First-principles data

Sr2RhFeSi2 (space group P-4m2) was studied in PBEsol+DMFT, where its maximum dynamically screened moment of a d shell in the paramagnetic state equals 0.316 μB, its largest instantaneous d-shell magnetic moment equals 1.724 μB and its quasiparticle mass renormalisation equals 1.176. orthorhombic Ca₃Fe₂O₅ (space group Immm, No. 71) was studied in PET-OMat-S (machine-learned potential), where its min. optical phonon freq. at Γ (imag. as negative) equals -67.46 cm^-1. tetragonal Ba₃Fe₂O₅Te (space group P4/mmm, No. 123) (T = 300 K) was studied in DFT (r2SCAN), where its a-axis lattice thermal conductivity equals 3.0 W/m-K, its lattice thermal conductivity along the b axis equals 3.0 W/m-K and its phonon thermal conductivity parallel to c equals 1.9 W/m-K. orthorhombic TiRuSi (space group Pnma, No. 62) was studied in r2SCAN + spin-orbit coupling (remark: The undoped crystal's own electrons and holes change the coefficient by 10 μV/K or more up to 10²¹ per cm³ at 300 K, up to 10²¹ at 600 K and up to 10²¹ at 900 K, and the second set's often at heavier doping and lower temperature too. Those values, of which some even have their sign reversed, hang on the overlap, and on giving electrons and holes the same relaxation time. HSE06 gives these bands no gap), where its Seebeck coefficient at zero doping and 300 K with 1/τ(E) ∝ DOS(E) equals 6 μV K⁻¹, its Seebeck coefficient at zero doping and 600 K with 1/τ(E) ∝ DOS(E) equals 12 μV K⁻¹ and its Seebeck coefficient at zero doping and 900 K with 1/τ(E) ∝ DOS(E) equals 7 μV K⁻¹.